Calculated properties

Task: estimate the PET-MAD-S 1.6+D3(BJ) (machine-learned potential) result for Cd3Be3SSe5 in P3m1.
Answer: unit cell volume (12 atoms) 261.2 Å³

Task: estimate the rev-vdW-DF2 result for Si2C3 in Imm2.
Answer: conventional cell volume 207.8 Å³ and number of atoms in the cell 20

Task: estimate the r²SCAN result for Ni4V2Ge5 in Ibam.
Answer: volume of the conventional unit cell (44 atoms) 599.2 Å³

Q: What does GGA-PBEsol give for RaSrO2 in R-3m?
A: The volume of the conventional unit cell (hexagonal axes, Z = 3) is 235.8 Å³.